With r²SCAN, we obtain for MgSn(CO3)2 (R-3) a shear modulus of 37.7 GPa, a Young's modulus of 99.6 GPa, a Poisson ratio of 0.32, a density of 3.83 g/cm³, a hydrostatic bulk modulus of 86.1 GPa and a universal anisotropy index of 1.8.
With r²SCAN, we obtain for monoclinic B$_{9}$C$_{2}$N$_{9}$ (Cm, monoclinic) a volume of 9 Å³ per atom.
Calculations on a Li$_\text{Cd}$ center in tetragonal MgCd$_{4}$S$_{5}$ (I$\bar{4}$, tetragonal) with r2SCAN+rVV10 with HSE06 band edges yield an emission width at 300 K (electron capture at charge 0) of 0.42 eV.
With r²SCAN, we obtain for trigonal CaBiPuO$_{6}$ (P$\bar{3}$1c, trigonal) an effective density of valence states at 300 K of 4.8e+20 per cm³, a distance to the next valence band of its spin of 0.00 eV and a distance to the valence top of the other spin of 0.05 eV.
With r²SCAN, we obtain for orthorhombic Sn$_{2}$Te$_{3}$ (Pnma, orthorhombic) a volume of 34 Å³ per atom.
Calculations on trigonal Eu$_{2}$MgH$_{6}$ (P$\bar{3}$m1, trigonal) with r²SCAN yield an electron mass (in the ab plane) of 0.49 m_e and an electron mass (along c) of 0.65 m_e.
With r²SCAN, we obtain for rhombohedral U$_{2}$PS (R$\bar{3}$m, rhombohedral) a states at the Fermi level per eV per atom of its element (U 6d) of 0.43, a states at the Fermi level per eV per atom of its element (U 5f) of 0.75, a states at the Fermi level per eV per atom of its element (P 3p) of 0.053 and a states at the Fermi level per eV per atom of its element (S 3p) of 0.046.
Calculations on orthorhombic CoSeI (Pmmn, orthorhombic) with r2SCAN+rVV10 yield an absorption of a small sphere in water (400 to 700 nm) of 17 μm²/μm³ and an absorption of a small sphere in water (700 to 1350 nm) of 5.2 μm²/μm³.
With B3LYP, we obtain for Au2ZnSiS2Te2 (C2) a calculated band gap of 1.8 eV.
Calculations on mobile holes (h⁺) in tetragonal BeP$_{2}$ (P4$_{1}$2$_{1}$2, tetragonal) with r2SCAN + spin-orbit coupling yield a Seebeck coefficient at 600 K (doping 1e+18 per cm³) of 632 μV/K, a Seebeck coefficient at 600 K (doping 1e+19 per cm³) of 434 μV/K, a Seebeck coefficient at 600 K (doping 1e+20 per cm³) of 244 μV/K and a Seebeck coefficient at 600 K (doping 1e+21 per cm³) of 101 μV/K.
Calculations on hexagonal La$_{2}$Ru$_{12}$P$_{7}$ (P$\bar{6}$, hexagonal) with r²SCAN yield a bulk modulus of 226 GPa.
Calculations on tetragonal Mn$_{2}$Fe$_{3}$Al (P4/mmm, tetragonal) with PET-OMat-S (machine-learned potential) (remark: without LO-TO splitting) yield a highest zone-center phonon of 356 cm⁻¹.
With r²SCAN, we obtain for Sc3FeRh4 (P4/mmm) a largest spin moment within a sphere of 3.53 μB.
Calculations on orthorhombic Ca$_{2}$Cu$_{3}$Zn$_{4}$ (Fmmm, orthorhombic) with r²SCAN yield a formation energy of -0.2 eV per atom.
Calculations on cubic TiFeCoGe (F$\bar{4}$3m, cubic) (double counting: fixed, bands: pbesol, kelvin: 600) with PBEsol+DMFT at 600 K with a fixed double counting yield a magnetic ions' share of the states at the poorer edge of the gap by DMFT, taken as 0 if there is no gap or a wide band sets it of 0.00 %.
With r²SCAN, we obtain for orthorhombic ZrMnIr (Imma, orthorhombic) a bulk modulus of 181 GPa.
With MACE-MPA-0 (machine-learned potential), we obtain for tetragonal Cd$_{4}$S$_{3}$Se (I4/mmm, tetragonal) (ε_[100] = +1%, uniaxial) an energy relative to the unstrained cell of 0.553 meV/atom and a uniaxial stress, positive in tension of 0.815 GPa.
Calculations on P-3m1 Sb2Te(0001) on I4/mmm Bi2O2Se(103) with r2SCAN+rVV10 yield a shortest distance across of 3.15 Å.
Calculations on fluorite ThO$_{2}$ with AM05 yield an elastic constant C33 of 367 GPa, an elastic constant C44 of 77.3 GPa and an elastic constant C66 of 77.3 GPa. Experimentally, it has a C44 of 79.43 GPa (single crystal).
Calculations on triclinic Ag$_{2}$NiTeO$_{6}$ (P$\bar{1}$, triclinic) with r2SCAN+U yield a bulk over shear modulus of 2.45, a longitudinal sound speed of 4.90 km/s, a transverse sound speed of 2.52 km/s, a mean sound speed of 2.82 km/s, a Debye temperature of 367 K and a minimum lattice thermal conductivity of 1.1 W/(m K).
Calculations on tetragonal Hf$_{5}$Co$_{4}$In (P4/mmm, tetragonal) with r²SCAN yield a field gradient Vzz (In) of -7.80 ×10²¹ V/m², a field gradient's asymmetry (In) of 0.00, a quadrupole coupling size (In) of 146 MHz and a highest NQR line (In) of 24.3 MHz.
Calculations on KPN2 (Fd-3m) with PBEsol yield a static dielectric constant of 16.
Calculations on the (01-12) surface of Cs3(B12H12)Br (R-3m) (ending in half a plane of Cs over 2 H, from the bulk band edges) with r²SCAN yield a surface ionization energy of 5.6 eV.
With r²SCAN, we obtain for rhombohedral La$_{3}$Pd$_{4}$ (R$\bar{3}$, rhombohedral) a shear modulus of 17 GPa and a Young's modulus of 47 GPa.
With HSE06 + spin-orbit coupling, we obtain for mobile holes (h⁺) in tetragonal TiGeO$_{3}$ (I4/m, tetragonal) a highest power factor over relaxation time (with a coefficient of at least 100 microvolt per K, 300 K) of 4.7 ×10¹⁰ W/(m K² s).
Calculations on triclinic Mg$_{7}$Ir$_{2}$Au$_{2}$ (P$\bar{1}$, triclinic) with r²SCAN yield a mean Bader basin volume (Mg) of 6.6 Å³, a mean Bader basin volume (Ir) of 39.9 Å³ and a mean Bader basin volume (Au) of 37.3 Å³.
With SCAN+rVV10, we obtain for Mg2PbZnS4 (P3m1) a volume of 24 Å³ per atom.
Calculations on monoclinic Zn$_{2}$Co (C2/m, monoclinic) with LDA yield a density of states within about 0.4 eV of the Fermi level of 0.821 states/eV per atom.
Calculations on tetragonal Mg$_{5}$Zr (P4/mmm, tetragonal) with r²SCAN yield an interband ε2 (0.5 eV) of 38, an interband ε2 (0.75 eV) of 48, an interband ε2 (1 eV) of 71, an interband ε2 (1.25 eV) of 66, an interband ε2 (1.5 eV) of 41 and an interband ε2 (2 eV) of 27.
Calculations on trigonal KAg$_{2}$FeV$_{2}$O$_{8}$ (P$\bar{3}$, trigonal) with r2SCAN+U yield a bulk modulus of 91 GPa.
Calculations on monoclinic Rb$_{3}$Sc$_{2}$PaTe$_{6}$ (C2/m, monoclinic) with r2SCAN+rVV10 yield a states at the Fermi level of 0.64 per eV per atom.
Calculations on rhombohedral Ag$_{2}$MnTeO$_{6}$ (R3, rhombohedral) with r2SCAN+U yield an electron effective mass of 0.65 electron masses.